First-principles data

r2SCAN+rVV10 with HSE06 band edges run on SnO/antimonene bilayer finished: electron barrier from the lower sheet into the upper = 1.20 eV
SCAN+rVV10 run on rutile TiO2, strained +3.6% in shear between [110] and [001] finished: computed smallest direct gap = 2.201 eV [experiment: unstrained TiO2 (rutile, P42/mnm): smallest direct gap 3.2 eV]
r2SCAN+rVV10 run on Cs2PbZn2Se4 [#12] finished: field gradient Vzz (Zn) = -3.74 ×10²¹ V/m², field gradient's asymmetry (Zn) = 0.46, quadrupole coupling size (Zn) = 11.0 MHz, highest NQR line (Zn) = 3.19 MHz
r²SCAN run on Ba2LaBiO6 [#12], (001) surface plane, terminated by half a layer of La, with O beneath finished: filled surface states above valence top = 0.15 eV, tensile surface stress averaged over directions = 0.7 N/m
HSE run on CuAlSi2As4 [#7], temperature: 300 finished: lattice thermal conductivity in its best direction at 300 K by the Boltzmann equation in HSE06 = 22.97 W/(m K), mean lattice thermal conductivity with one isotope of each element at 300 K by the Boltzmann equation in HSE06 = 22.76 W/(m K), share of the heat-carrying phonons' scattering that is by four-phonon collisions at 300 K by the Boltzmann equation in HSE06 = 10.0 %, free path beyond which half of the heat is carried at 300 K by the Boltzmann equation in HSE06 = 372.0 nm, lattice thermal conductivity along a at 300 K by the Boltzmann equation in HSE06 = 22.89 W/(m K), lattice thermal conductivity along b at 300 K by the Boltzmann equation in HSE06 = 21.95 W/(m K)
r2SCAN+rVV10 run on Pm-3m TiRu(100) on Fm-3m KCl(100) (remark: this method failed a lab check: work of separation) finished: work of separation = 0.593 J/m²
r2SCAN+U run on Ca2MnInO5 [#4] finished: distance to the next valence band of its spin = 0.00 eV
r²SCAN run on Ra2Nb2O7 [Cmc21] finished: mean Bader charge (Ra) = 1.67 e, mean Bader charge (Nb) = 2.76 e, mean Bader charge (O) = -1.27 e
r²SCAN run on ordered Mg0.5Cd0.5 [#166] finished: density of states within about 0.2 eV of the Fermi level = 0.359 states/eV per atom, mean Fermi velocity = 12.80 10⁵ m/s, shear modulus (Hill average) = 16.33 GPa, Young's modulus (Hill average) = 43.91 GPa, energy relative to the Pmma structure = 61.68 meV/atom, Poisson's ratio (Hill average) = 0.344
r²SCAN run on Sr3Pd2Zn9 [#71] finished: unscreened plasma energy of free electrons = 4.42 eV, least unscreened plasma energy over polarisations = 3.70 eV, lowest plasmon = 11.27 eV, plasmonic quality −ε1/ε2 at 633 nm = 0.96, sunlight absorbed by an opaque piece = 29 %, daylight through a 10 nm film = 34 %
r2SCAN+rVV10 and r2SCAN run on BaAg2SiSe2S2 [#5] (remark: signs depend on the cell's orientation) finished: piezoelectric stress coefficient (e34) = -0.01 C/m², piezoelectric stress coefficient (e36) = -0.15 C/m²
r²SCAN run on La2Pt3NiSi4 [C222], As substituting for Si (site 2 of 3), 1 in 12 finished: density of states within about 0.4 eV of the Fermi level = 0.504 states/eV per atom
r2SCAN+rVV10 run on ordered Sr0.2Ca0.8Te [#139], 300 K finished: lattice thermal conductivity = 7.8 W/(m K), isotopically pure lattice thermal conductivity = 8.0 W/(m K), lattice thermal conductivity in 100 nm grains = 4.3 W/(m K), lattice thermal diffusivity = 6.4 mm²/s, isochoric heat capacity = 1.22 MJ/(m³ K), heat capacity weighted anharmonic linewidth percent of frequency = 1.4
r2SCAN+rVV10 shifted to the HSE06 gap run on C5H9N2O8Tm [C2221] (remark: 4f levels left out) finished: onset of direct absorption at 1 per μm = 6.42 eV, computed onset above band gap = 0.10 eV, onset of direct absorption at 10 per μm = 6.78 eV, direct absorption at 589 nm = 0.00 per μm, efficiency of an ideal solar cell 0.5 μm thick by direct absorption = 0.0 %
r2SCAN+rVV10 shifted to the HSE06 gap run on RaHAt [#129] finished: onset of direct absorption at 1 per μm = 4.12 eV, computed onset above band gap = 0.46 eV, onset of direct absorption at 10 per μm = 4.72 eV, direct absorption at 589 nm = 0.00 per μm, efficiency of an ideal solar cell 0.5 μm thick by direct absorption = 0.0 %
r²SCAN run on Rb2MgFeH6 [#164], 300 K finished: lattice thermal conductivity (a) = 2.6 W/(m K), lattice thermal conductivity (b) = 2.6 W/(m K), lattice thermal conductivity (c) = 18 W/(m K)